Calculated properties

r²SCAN gives CaPt2Sb2 (#11) a permittivity at 633 nm (ε1) of -4.9 and a permittivity at 633 nm (ε2) of 12.